DFT results

Within r²SCAN+rVV10, CoGa2Se4 in P-3m1 is found to have a L* value of 61, a CIE a* of -3, a b* (CIELAB color) of 1 and a CIELAB chroma C* of 3.